DFT-r2SCAN gives monoclinic Pd4AgSn (C2/m) a colour CIELAB (L*) of 80, a colour CIELAB (a*) of 1, a colour CIELAB (b*) of 6 and a colour CIELAB (C*) of 6.
DFT-PBEsol gives tetragonal LuNiZnGe2 (I-4m2) a magnetic moment of 0.00 μB per atom.
DFT-r2SCAN predicts that a tetragonal Sr2Pt3ZnGe4(100) slab (P-4m2) (outermost layer SrPtZnGe2, subsurface SrPt2Ge2) has a work function of 3.92 eV.
DFT-HSE06 predicts that a trigonal BaMg2Sb2(10-11) slab (P-3m1) (outermost layer Mg, subsurface Sb, from the bulk band edges) has a surface ionization energy of 3.94 eV.
r2SCAN+U+rVV10 gives trigonal RbMnRuCl6 (P312) a nearest neighbours (Ru–Cl) of 2.37 Å, a nearest neighbours (Mn–Cl) of 2.53 Å and a nearest neighbours (Rb–Cl) of 3.23 Å.
DFT-HSE06 predicts that orthorhombic KRb3Li4Te4 (Fmm2) has a calculated band gap of 3.11 eV.
DFT-PBEsol gives trigonal Ni3Be2Si (P-3m1) a bulk modulus of 207 GPa.
r2SCAN+rVV10 gives In2Te3S2 (C2/m) a bulk modulus of 21 GPa.
DFT-r2SCAN gives monoclinic Sr2TiIrO6 (C2/m) (at T = 300 K) a frequency below which heat is carried in 100 nm grains (50%) of 102 cm-1 and a frequency below which heat is carried in 100 nm grains (90%) of 276 cm-1.
DFT-r2SCAN gives monoclinic Zn2GeSiN4 (P21) (at T = 600 K) a frequency below which heat is carried (50%) of 71 cm-1 and a frequency below which heat is carried (90%) of 126 cm-1.
DFT-PBEsol predicts that the (11-20) surface of UCuGe (P-6m2) (10.2 Å film) has a work function of 3.91 eV.
DFT-r2SCAN gives monoclinic Ta2Pd5Pt5 (C2/m) a magnetic moment of 0.00 μB per atom.